With PBEsol, we obtain for PtTi (space group P213) a volume of the conventional unit cell of 125.7 Å³ and a number of formula units Z of 4. Calculations on Sc4Ir3Pt (space group P4/mmm) with r2SCAN yield a volume of the conventional unit cell (8 atoms) of 134.9 Å³ and a volume per atom of 16.86 Å³. Calculations on FeO (space group P42/mmc) with r²SCAN+rVV10 yield a volume of the conventional unit cell of 45.36 Å³, a number of formula units Z of 2 and a volume per atom of 11.34 Å³. With revPBE, we obtain for chalcopyrite CdSiAs2 (space group I-42d) a volume of the conventional unit cell of 404.2 Å³, a number of formula units Z of 4 and a volume per atom of 25.26 Å³. Calculations on stannite Cu2HgSnS4 with PBE0-1/3 yield a volume of the conventional unit cell (16 atoms) of 348.9 Å³. With MS0, we obtain for Mn2FeCoAl8 (space group I4/mmm) (remark: doubtful) a volume of the conventional unit cell (24 atoms) of 311.9 Å³ and a volume per atom of 13.00 Å³. Calculations on Zr6OsBi2 (space group P-6) with r2SCAN yield a volume of the conventional unit cell of 208.6 Å³, a number of atoms in the cell of 9 and a volume per atom of 23.18 Å³. With PBEsol, we obtain for Mg4TaNbN6 (space group C2) a volume of the conventional unit cell of 247.9 Å³ and a number of formula units Z of 2. With r2SCAN, we obtain for RhPSe (space group P21/c) a volume of the conventional unit cell of 204.5 Å³ and a number of formula units Z of 4. With r²SCAN+D3(BJ), we obtain for BaAuAs (space group P-6m2) a volume of the conventional unit cell of 81.11 Å³, a number of formula units Z of 1 and a volume per atom of 27.04 Å³. With MACE-MPA-0 (machine-learned potential), we obtain for Al2In2N2PAs (space group Pmm2) (remark: doubtful: it relaxed to a cell whose proportions differ from the given one's by over 8%) a volume of the conventional unit cell of 140.7 Å³ and a number of formula units Z of 1. With MS1, we obtain for HfSc2Ru3 (space group P4/mmm) a volume of the conventional unit cell of 99.23 Å³ and a number of atoms in the cell of 6. With rVV10, we obtain for PaOBr3 (space group C2/m) a volume of the conventional unit cell of 580.7 Å³ and a number of atoms in the cell of 20. With PBEsol, we obtain for Zr4FeAg (space group P4/mcc) a volume of the conventional unit cell of 231.6 Å³ and a number of formula units Z of 2. With PBE, we obtain for Ca2FeTaO6 (space group P4/mmm) a volume of the conventional unit cell of 122.0 Å³ and a number of formula units Z of 1. Calculations on C16H12O5 (space group P-1) with r²SCAN+rVV10 yield a volume of the conventional unit cell of 577.5 Å³, a number of formula units Z of 2 and a volume per atom of 8.750 Å³. With r²SCAN0, we obtain for EuGa2Se4 (space group Fddd) a volume of the conventional unit cell of 5961 Å³ and a number of atoms in the cell of 224. Calculations on Ru (space group Fm-3m) with PBE yield a volume of the conventional unit cell (4 atoms) of 55.15 Å³. With r2SCAN, we obtain for Ba2MgSbO6 (space group R-3m) a volume of the conventional unit cell (hexagonal axes, 60 atoms) of 864.0 Å³. With LDA, we obtain for L12 NbRu3 (space group Pm-3m) a volume of the conventional unit cell of 56.43 Å³ and a number of formula units Z of 1. Calculations on CaGd4O7 (space group C2/m) with r2SCAN yield a volume of the conventional unit cell of 346.6 Å³ and a number of atoms in the cell of 24. With PBEsol, we obtain for MoN (space group P63/mmc) a volume of the conventional unit cell (Z = 4) of 78.61 Å³ and a volume per atom of 9.826 Å³. Calculations on CsK2AlF6 (space group P21/c) with r2SCAN yield a volume of the conventional unit cell (Z = 2) of 346.2 Å³. With SevenNet-0 (machine-learned potential), we obtain for W2GeSi3 (space group C2/m) a volume of the conventional unit cell of 339.5 Å³, a number of atoms in the cell of 24 and a volume per atom of 14.14 Å³. With PET-OMat-S (machine-learned potential), we obtain for Ca2TaSnO6 (space group P4/mmm) a volume of the conventional unit cell of 137.9 Å³, a number of atoms in the cell of 10 and a volume per atom of 13.79 Å³. Calculations on PaGeSb (space group P4/nmm) with r2SCAN yield a volume of the conventional unit cell (6 atoms) of 148.6 Å³. With PBE, we obtain for SrLaTe2 (space group P4/nmm) a volume of the conventional unit cell (8 atoms) of 285.3 Å³ and a volume per atom of 35.66 Å³. Calculations on InTaO4 (space group Cmmm) with r2SCAN yield a volume of the conventional unit cell (Z = 2) of 149.0 Å³. Calculations on PtInTe (space group Pbca) with r²SCAN+rVV10 yield a volume of the conventional unit cell of 546.2 Å³ and a number of atoms in the cell of 24. Calculations on Ti4CuAl3 (space group R3m) with PET-OMAD-S (machine-learned potential) yield a volume of the conventional unit cell (hexagonal axes, 24 atoms) of 375.2 Å³. With r2SCAN, we obtain for Al4P3As (space group Pmm2) a volume of the conventional unit cell of 168.4 Å³, a number of formula units Z of 1 and a volume per atom of 21.05 Å³. Calculations on Al5P3As2 (space group C2) with MACE-MPA-0+D3(BJ) (machine-learned potential) yield a volume of the conventional unit cell of 422.2 Å³ and a number of formula units Z of 2.